First-principles data

Within DFT-r2SCAN, CoNi5 (space group C2/m) is found to have a bulk modulus of 221 GPa. Within DFT-PBEsol, Zn2ScAl3O8 (space group Cm) is found to have a formation energy of -2.7 eV per atom. A F dopant on an O site in K2UO4 (space group I4/mmm) (Wyckoff position 4e at (0, 0, 0.15)) was studied in r2SCAN with HSE06 band edges, where its transition level above valence band (+1/0) equals 2.36 eV and its transition level below conduction band (+1/0) equals 1.56 eV. Within r2SCAN+rVV10, Ba4SiP4 (space group P-43n) is found to have a volume of 31 Å³ per atom. Li3MnRuO6 (space group C2) was studied in r2SCAN+U, where its volume equals 10 Å³ per atom. ZrTi3C2 (space group P-3m1) was studied in r2SCAN+DMFT at 600 K with a fixed double counting, where its magnetic ions' share of the states at the poorer edge of the gap by DMFT, taken as 0 if there is no gap or a wide band sets it equals 0.00 %. Ca2NbWO6 (space group P21/c) was studied in r2SCAN+U shifted to the HSE06 gap, where its theoretical onset above band gap equals 0.47 eV, its onset of direct absorption at 10 per μm equals 1.77 eV, its direct absorption at 589 nm equals 55 per μm and its efficiency of an ideal solar cell 0.5 μm thick by direct absorption equals 18.5 %. CdAs2 (space group I4_122) was studied in r2SCAN + SOC (remark: The undoped crystal's own electrons and holes change the coefficient by 10 μV/K or more up to 10¹⁸ per cm³ at 600 K and up to 10¹⁹ at 900 K, and the second set's often at heavier doping and lower temperature too. Those values, of which some even have their sign reversed, hang on the gap, and on giving electrons and holes the same relaxation time. r2SCAN usually makes a gap too narrow. HSE06 gives these bands a gap of 0.93 eV), where its undoped conductivity over relaxation time (300 K) equals 5.6e-06 ×10¹⁸ per Ω m s, its undoped conductivity over relaxation time (600 K) equals 0.011 ×10¹⁸ per Ω m s and its undoped conductivity over relaxation time (900 K) equals 0.18 ×10¹⁸ per Ω m s. RbTlMoBr6 (space group P-31c) was studied in r2SCAN+U+rVV10 shifted to the HSE06 gap, where its refractive index at 589 nm (across c) equals 2.15 and its refractive index at 589 nm (along c) equals 2.22. Li2Sr6Cr2ON8 (space group P-1) was studied in DFT-r2SCAN, where its nearest neighbours (Cr–N) equals 1.73 Å, its nearest neighbours (Li–O) equals 1.96 Å, its nearest neighbours (Sr–O) equals 2.43 Å and its nearest neighbours (Sr–N) equals 2.55 Å. Ba3SeO6 (space group R-3) was studied in DFT-HSE06, where its theoretical least direct gap equals 4.67 eV. ZrIr2In7 (space group I4/mmm) was studied in DFT-r2SCAN, where its interband ε2 (0.5 eV) equals 71, its interband ε2 (0.75 eV) equals 40, its interband ε2 (1 eV) equals 24, its interband ε2 (1.25 eV) equals 19, its interband ε2 (1.5 eV) equals 20 and its interband ε2 (2 eV) equals 17. Within r2SCAN+rVV10, Yb2S3 (space group Ia-3) is found to have an electrons per atom (filled shells, Yb 5d) of 1.9, an electrons per atom (filled shells, Yb 4f) of 13.3, a band centre from the Fermi level (filled shells, Yb 4f) of -1.59 eV, an electrons per atom (filled shells, S 3p) of 4.6 and a band centre from the Fermi level (filled shells, S 3p) of -1.87 eV. Within r2SCAN + SOC, Cs2CaZnF6 (space group P-3m1) is found to have a valence spin splitting of 0.00 meV, a valence spin splitting coefficient α of 0.00 eV Å, a conduction spin splitting of 0.00 meV and a conduction spin splitting coefficient α of 0.00 eV Å. Within r2SCAN+U, NiSc2O4 (space group P21/c) is found to have a largest atomic moment of 1.65 μB, a magnetisation of 0.00 T and a lead of parallel spins over the best other order of -37 meV per magnetic atom. Within DFT-r2SCAN, HfNi4P2 (space group P42/mnm) is found to have a colour CIELAB (L*) of 71, a colour CIELAB (a*) of 3 and a colour CIELAB (b*) of 1. a (11-21)-oriented TiV2B6 surface (space group P6/mmm) was studied in DFT-r2SCAN, where its work function equals 4.5 eV. LaPt2CuZn (space group I-4m2) was studied in DFT-r2SCAN, where its field gradient Vzz (La) equals 9.06 ×10²¹ V/m², its field gradient's asymmetry (La) equals 0.00, its quadrupole coupling size (La) equals 45.1 MHz, its highest NQR line (La) equals 9.67 MHz, its field gradient Vzz (Cu) equals -0.34 ×10²¹ V/m² and its field gradient's asymmetry (Cu) equals 0.00. Within r2SCAN+rVV10 with HSE06 band edges, a film of Bi2In4S9 (001) [P2_1/m] on tin monoxide (001) [P4/nmm] is found to have a valence offset (film less substrate) of -1.22 eV. GdYCu2O2S2 (space group P4mm) was studied in DFT-HSE06, where its theoretical band gap equals 2.7 eV. Within r2SCAN+rVV10, C16H22N2O4S (space group P1) is found to have a theoretical least direct gap of 1.93 eV. Within DFT-PBEsol, NaAuSrSe2 (space group P2/c) is found to have a volume of 27 Å³ per atom. Within DFT-r2SCAN, LuB3O6 (space group Ibam) is found to have an electronic permittivity of 3.10, a lowest optical vibration at Γ of 58 cm⁻¹ and a highest vibration at Γ, with the longitudinal shift of 1557 cm⁻¹. a (112)-oriented NaPrMo2O8 surface (space group I-4) was studied in DFT-r2SCAN, where its surface energy equals 0.6 J/m². Within r2SCAN+U, BiFe(AsO4)2 (space group I-4m2) (remark: has imaginary modes; without LO-TO splitting) is found to have a highest zone-center phonon frequency of 897 cm⁻¹. Within DFT-HSE06, Tl2GaTiCl6 (space group P-1) is found to have a sizes of the largest moments within atomic spheres (Ti) of 0.82 μB. Mo2CrB2 (space group Immm) was studied in DFT-r2SCAN, where its unscreened plasma energy of free electrons equals 4.70 eV, its least unscreened plasma energy over polarisations equals 4.27 eV, its lowest plasmon equals 9.65 eV, its sunlight absorbed by an opaque piece equals 39 %, its daylight through a 10 nm film equals 20 % and its width of hyperbolic range equals 0.00 eV. Cu2ZrSe2S (space group C2/m) was studied in r2SCAN + SOC (remark: The undoped crystal's own electrons and holes change the coefficient by 10 μV/K or more up to 10¹⁸ per cm³ at 600 K and up to 10¹⁹ at 900 K, and the second set's often at heavier doping and lower temperature too. Those values hang on the gap, and on giving electrons and holes the same relaxation time. r2SCAN usually makes a gap too narrow), where its undoped carriers of each sign (300 K) equals 1.5e+14 per cm³, its undoped carriers of each sign (600 K) equals 2.4e+17 per cm³ and its undoped carriers of each sign (900 K) equals 4e+18 per cm³. Within r2SCAN+rVV10, calcium fluoride (110) [Fm-3m] on an aluminum arsenide (110) [F-43m] substrate is found to have a work of separation of 1.21 J/m², a shortest distance across of 1.80 Å and an interface dipole of -2.63 eV. K4(O2)3 (space group Cc) was studied in DFT-HSE06, where its theoretical band gap equals 0.3 eV. Rb2Fe(SO4)2·6H2O (space group P2_1/c) was studied in r2SCAN+U, where its Curie Weiss temperature equals 0.046 K. Within r2SCAN+rVV10, LiCr2TiSe6 (space group P-3m1) is found to have an electrons per atom (filled shells, Cr 3d) of 4.8, a band centre from the Fermi level (filled shells, Cr 3d) of -1.99 eV, an electrons per atom (filled shells, Ti 3d) of 2.7, a band centre from the Fermi level (filled shells, Ti 3d) of -2.86 eV, an electrons per atom (filled shells, Se 4p) of 4.6 and a band centre from the Fermi level (filled shells, Se 4p) of -2.79 eV.